According to DFT (PBEsol), barium hafnium sulfide [No. 65] has a unit cell volume (20 atoms) of 482.6 Å³ and a volume per atom of 24.13 Å³.
According to r2SCAN meta-GGA, Ca2Zn2SeS3 [No. 5] has a unit cell volume of 369.5 Å³ and a number of formula units Z of 2.
At the r2SCAN meta-GGA level, RbGdPdO3 [No. 12] shows a unit cell volume of 382.8 Å³ and a number of formula units Z of 4.
According to PET-OMat-S (machine-learned potential), Ti5In [No. 10] has a unit cell volume of 107.8 Å³, a number of formula units Z of 1 and a volume per atom of 17.97 Å³.
According to PET-OMat-S (machine-learned potential), Al4P3As [No. 121] has a unit cell volume of 344.0 Å³, a number of formula units Z of 2 and a volume per atom of 21.50 Å³.
According to EAM (force field), TaCo2Al5 [No. 139] (remark: doubtful: it relaxed to a cell whose proportions differ from the given one's by over 8%) has a unit cell volume (Z = 2) of 241.8 Å³.
According to HSE06 hybrid DFT, InAl2NP2 [No. 119] has a unit cell volume of 212.8 Å³ and a number of atoms in the cell of 12.
At the PET-OMat-S (machine-learned potential) level, Cu2ZnSnSSe3 [Cm] shows a unit cell volume (16 atoms) of 366.8 Å³ and a volume per atom of 22.93 Å³.
According to DFT (PBE), barium manganese trioxide [No. 186] has a unit cell volume of 138.6 Å³ and a number of formula units Z of 2.
At the PET-OMat-S (machine-learned potential) level, A15 niobium stannide shows a unit cell volume of 151.4 Å³ and a number of formula units Z of 2.
According to r2SCAN meta-GGA, NdCo4B [P6/mmm] has a unit cell volume of 153.1 Å³ and a number of atoms in the cell of 12.
According to r2SCAN meta-GGA, Ba2PbF6 [Immm] has a unit cell volume of 339.8 Å³ and a number of atoms in the cell of 18.
At the HSE06 hybrid DFT level, BaLaCd2Zn2 [P-3m1] shows a unit cell volume of 173.0 Å³, a number of formula units Z of 1 and a volume per atom of 28.84 Å³.
According to SevenNet-0 (machine-learned potential), GeSiO4 [No. 82] has a unit cell volume of 192.7 Å³ and a number of formula units Z of 2.
At the WC level, AlB2-type magnesium diboride shows a unit cell volume (Z = 1) of 29.06 Å³.
According to r2SCAN meta-GGA, Ag3Pd5O12 [Immm] has a unit cell volume of 463.2 Å³ and a number of atoms in the cell of 40.